First-principles data

Crystal, Symmetry, System, Method, Remark, Result
InSb0.8125As0.1875/InSb0.6875As0.3125 heterojunction on a (001) In0.8125Al0.1875Sb substrate, -, -, HSE06 + SOC, a layer has next to no gap, conduction-band edge of InSb0.6875As0.3125 above that of InSb0.8125As0.1875 -0.122 eV; valence-band edge of InSb0.8125As0.1875 above that of InSb0.6875As0.3125 0.015 eV; calculated Eg(InAs0.1875Sb0.8125) -0.038 eV; calculated Eg(InAs0.3125Sb0.6875) -0.145 eV
K2Pd2V2OS7, P21, -, r2SCAN+U+rVV10, -, K0 22 GPa
Al3AsTe3, Cm, holes, r2SCAN + SOC, "The undoped crystal's own electrons and holes change the coefficient by 10 μV/K or more up to 10¹⁹ per cm³ at 900 K, and the second set's often at heavier doping and lower temperature too. Those values hang on the gap, and on giving electrons and holes the same relaxation time. r2SCAN usually makes a gap too narrow. HSE06 gives these bands a gap of 1.13 eV", thermoelectric power at 900 K and a carrier density of 1e+18 cm⁻³ 107 μV K⁻¹; thermoelectric power at 900 K and a carrier density of 1e+19 cm⁻³ 451 μV K⁻¹; thermoelectric power at 900 K and a carrier density of 1e+20 cm⁻³ 272 μV K⁻¹; thermoelectric power at 900 K and a carrier density of 1e+21 cm⁻³ 79 μV K⁻¹
CuMg2Se3, P63/mcm, -, DFT-r2SCAN, -, copper 3d density of states at the Fermi energy per eV per copper atom 0.61; selenium 4p density of states at the Fermi energy per eV per selenium atom 0.55
orthorhombic WNiCu2S5, Cmcm, -, r2SCAN+rVV10, -, maximum local magnetic moment 1.28 Bohr magnetons; magnetisation μ0M 0.07 T; absolute spin polarisation at the Fermi level 3 %; magnetic energy difference ΔE = E_other − EFM (lowest-energy other order) -111 meV per magnetic atom
monoclinic CoNiTe4, P2/m, -, r2SCAN+rVV10, -, E_f -0.22 eV/atom
monoclinic NbP2, C2/m, ε_biax = -1% in the (010) plane, DFT-r2SCAN, -, atomic volume 15.9 Å3/atom
Ti2TaAlC2, P-3m1, -, SOGGA11, -, density of states within about 0.4 eV of the Fermi energy 0.349 states/eV per atom
trigonal Al2TiLaO6, P-3m1, -, PBEsol+SOC, -, magnetization M 0.10 μB/atom
AcN, P63mc, -, DFT-HSE06, -, calculated smallest direct gap 1.51 eV
rhombohedral SnGaRh4Sc2, R-3m, -, DFT-r2SCAN, -, "ħω_p (intraband, unscreened) 3.92 eV; energy of the lowest plasmon mode 14.32 eV; solar absorptance αs (opaque) 51 %; luminous transmittance T_lum for a 10 nm thin film 33 %; hyperbolic bandwidth 0.00 eV; interband ε2 averaged over 800–2500 nm 16"
HfN(100)/BaO(100) interface, -, -, r2SCAN+rVV10 with HSE06 band edges, this method failed a lab check: a barrier's change between two metals on one substrate, electron injection barrier -0.05 eV; hole injection barrier 3.28 eV
orthorhombic NiIr, Pmmn, -, DFT-PBEsol, -, K0 306 GPa
Tl3Bi3NpSe8, R-3m, -, r2SCAN+rVV10, -, magnetization M 0.00 μB/atom
SrFe2B6, Immm, -, DFT-r2SCAN, -, E_f -0.28 eV/atom
monoclinic AgYCaS3, P2_1/m, "neutral Ag vacancy defect (Vac_{Ag}), 24-atom supercell", DFT-r2SCAN, -, average outward movement of the atoms coordinating the defect site -0.178 Å; greatest distance moved by any host atom 0.403 Å
tetragonal Au2TiZr5, P-4m2, -, DFT-r2SCAN, -, mean Bader atomic volume of zirconium 17.7 Å^3; mean Bader atomic volume of titanium 14.3 Å^3; mean Bader atomic volume of gold 29.5 Å^3
orthorhombic WSc2CeO8, Cmmm, -, DFT-r2SCAN, -, "effective mass of holes in the a direction 0.53 m_0; m*h,∥c 2.2 m_0; hole effective mass along b 11 m_0"
monoclinic NpTh2N5, C2/c, -, r2SCAN + SOC, -, r2SCAN Eg w/ SOC 0.55 eV
hexagonal Sn3Ti2Hf3, P6_3/mcm, -, DFT-r2SCAN, -, modulus of rigidity (G) 58.8 GPa; modulus of elasticity 152 GPa; Poisson ratio (ν) 0.30; density 10.1 g/cm3; bulk modulus (K) 124 GPa; A^U 0.57
monoclinic CdCu2SiSeS3, Cm, "Mg atom occupying a Cu lattice site (Mg_{Cu}), optimal growth conditions for forming the defect", r2SCAN with HSE06 band edges, -, energy of formation for net charge +1 with the electron chemical potential at the VBM -0.23 eV; energy of formation for net charge 0 with the electron chemical potential at the VBM 1.83 eV; energy of formation for net charge -1 with the electron chemical potential at the VBM 4.42 eV
tetragonal AgHf3, P4/mmm, -, DFT-HSE06, doubtful, mean Fermi velocity ⟨vF⟩ 3.132 10⁵ m/s
rhombohedral YNaTeS, R3m, -, r2SCAN+rVV10, -, mean Bader atomic volume of sodium 9.7 Å^3; mean Bader atomic volume of yttrium 15.4 Å^3; mean Bader atomic volume of tellurium 45.3 Å^3; mean Bader atomic volume of sulfur 35.5 Å^3
trigonal Sn23Co6Ho7, P-3m1, -, DFT-r2SCAN, -, L* value 81; a* value 0.00; yellowness (b*) 1; C* 1
orthorhombic PdNb5, Cmmm, -, r2SCAN+DMFT at 600 K with a fixed double counting, -, "minimum of the magnetic-ion character at the VBM and at the CBM (DMFT, 0 if gapless or if the gap is set by a wide band) 0.00 %"
monoclinic AuCuCa4, C2/c, -, DFT-r2SCAN, -, R at λ = 450 nm 59 %; R at λ = 550 nm 68 %; R at λ = 633 nm 67 %; R at λ = 650 nm 68 %
NiAs-type MgTe, -, "H interstitial (H_{i}), optimal growth conditions for forming the defect", r2SCAN+rVV10 with HSE06 band edges, -, energy of formation for net charge +1 with the electron chemical potential at the VBM 1.17 eV; energy of formation for net charge -1 with the electron chemical potential at the VBM 3.93 eV
C5H13ClN2O, P21, -, r2SCAN+rVV10, -, density-of-states mass of conduction electrons 11 m_0; effective density of states in the conduction band at 300 K 9.2e+20 cm⁻³; energy difference between the first and second conduction bands 0.00 eV; hole effective mass 11 m_0; hole DOS mass mdh 15 m_0; valence band effective density of states Nv at 300 K 1.5e+21 cm⁻³
HfZn8, I4/mmm, -, DFT-r2SCAN, -, E_f -0.08 eV/atom
orthorhombic Pt6Ni5Sb, Immm, -, r2SCAN + SOC, -, spin magnetisation 0.39 T
trigonal Th2AsI2, P-3m1, -, r2SCAN+rVV10, -, electric field gradient Vzz at Th -1.53 ×10²¹ V/m²; Th-site field-gradient asymmetry parameter 0.00; magnitude of CQ(Th) 115 MHz; Th NQR frequency ν_NQR (highest line) 34.6 MHz; electric field gradient Vzz at As 2.98 ×10²¹ V/m²; As-site field-gradient asymmetry parameter 0.00
Ti2Ta2Ge3Si5, C2, "neutral Ti vacancy (next to 4 Ge, 6 Si and 4 Ta), 24-atom cell, from the pure elements", WC, doubtful: it includes the strain energy of another functional's geometry, defect formation enthalpy ΔHf 3.49 eV